Calculated properties

vdW-DF-cx run on Zn2In2S5 [R3m], sheet, 2 layers finished: cleavage energy = 0.9 J/m^2